W2Fe3Pt4 [No. 12] by r2SCAN => magnetic moment per atom 0.78 μB/atom
KNa2CrO4 [No. 23] by r²SCAN+U => magnetic moment per atom 0.00 μB/atom
SrSn2F11 [No. 65] by r2SCAN => magnetic moment per atom 0.07 μB/atom
BiSbTeSe2 [No. 160] by HSE06+D3 => magnetic moment per atom 0.00 μB/atom
FeInUSe3 [No. 63] by r²SCAN+rVV10 => magnetic moment per atom 0.17 μB/atom
Fe2Ge3 [P-4c2] by r2SCAN => magnetic moment per atom 0.00 μB/atom
α-cadmium sulfate by rev-vdW-DF2 => magnetic moment per atom 0.00 μB/atom
Mn2ScInO6 [No. 146] by r²SCAN+U => magnetic moment per atom 0.80 μB/atom
Mn2MoN3 [No. 194] by r2SCAN => magnetic moment per atom 0.00 μB/atom
TcFeAl2 [No. 225] by r2SCAN => magnetic moment per atom 0.00 μB/atom
V3MnFe2 [No. 65] by r2SCAN => magnetic moment per atom 0.30 μB/atom
Ta5PtC4 [No. 194] by PBEsol => magnetic moment per atom 0.00 μB/atom
TiCoRuAl [No. 216] by r2SCAN => magnetic moment per atom 0.00 μB/atom
Fe2NiB3 [R32], on the lattice of Fe2RuB3 by HISS => magnetic moment per atom 0.68 μB/atom
Zn15SiO16 [No. 8] by B3LYP => magnetic moment per atom 0.00 μB/atom
YNiAl5 [No. 123] by r2SCAN => magnetic moment per atom 0.00 μB/atom